First-principles data

According to PET-OMAD-S (machine-learned potential), CaPtP in P63/mmc has a lowest optical phonon at the zone centre (negative if imaginary) of 57.89 cm⁻¹, a mean linear thermal expansion coefficient at 300 K of 11.62 10⁻⁶/K, a mean Grüneisen parameter at 300 K of 1.486, a heat capacity at constant pressure at 300 K of 70.05 J/(mol K) and an entropy at 298.15 K of 98.31 J/(mol K).

According to r²SCAN, LaNiC2 in Amm2, No. 38 has a lowest optical phonon at the zone centre (negative if imaginary) of 149.1 cm⁻¹, a mean linear thermal expansion coefficient at 300 K of 7.635 10⁻⁶/K, a mean Grüneisen parameter at 300 K of 1.325, a heat capacity at constant pressure at 300 K of 80.00 J/(mol K) and an entropy at 298.15 K of 90.88 J/(mol K).